## NaPbLuF₆ (space group P6̄2c, no. 190)
PBE0 results
unit-cell volume (Z = 2): 234.9 Å³

## K2AgAuS2 (space group C2/m)
PET-MAD-S 1.6 (machine-learned potential) results
unit-cell volume: 324.4 Å³
number of atoms in the cell: 12

## NaSmP2S6 (space group P21/c)
PBE+D3 results
volume of the conventional unit cell: 846.8 Å³
number of atoms in the cell: 40

## ScFe4Ge2 (space group P42/mnm)
DFT (r2SCAN) results
volume of the unit cell (Z = 2): 198.8 Å³

## Rb₂NaInP₂ (space group Ibam, no. 72)
DFT (r2SCAN) results
unit cell volume (24 atoms): 702.2 Å³
volume per atom: 29.26 Å³

## Ni5O4(AsO4)2 (space group C2)
r2SCAN+U results
unit cell volume (Z = 2): 404.3 Å³

## KCo₂O₄ (space group C2/m, no. 12)
DFT (r2SCAN) results
conventional cell volume (Z = 2): 169.1 Å³

## PdPt₃Sn₈ (space group Pm3̄m, no. 221)
SevenNet-l3i5 (machine-learned potential) results
unit cell volume (Z = 1): 282.3 Å³

## MnOCl2 (space group Immm)
r2SCAN+U+rVV10 results
unit cell volume (Z = 2): 136.7 Å³

## HfTi₂C₂ (space group Immm, no. 71)
r2SCAN+SOC results
unit cell volume: 131.5 Å³
number of formula units Z: 2

## CuTaSn (space group P63/mmc)
DFT (r2SCAN) results
volume of the unit cell: 100.9 Å³
number of atoms in the cell: 6
volume per atom: 16.82 Å³

## HfVO4 (space group Cmmm)
MACE-MPA-0 (machine-learned potential) results
unit cell volume: 139.6 Å³
number of formula units Z: 2
volume per atom: 11.63 Å³

## Ba₂MnB₆O₁₂ (space group R3̄, no. 148)
DFT (r2SCAN) results
volume of the unit cell (hexagonal axes): 740.2 Å³
number of formula units Z: 3
volume per atom: 11.75 Å³

## Hf₃MnPd₂ (space group P4mm, no. 99)
DFT (r2SCAN) results
unit cell volume (Z = 1): 108.7 Å³
volume per atom: 18.11 Å³

## Zr₂VRh (space group P4/mmm, no. 123)
DFT (r2SCAN) results
unit cell volume (Z = 1): 71.10 Å³

## Y₃InN (space group Pm3̄m, no. 221)
r2SCAN+rVV10 results
unit cell volume (Z = 1): 110.2 Å³
volume per atom: 22.04 Å³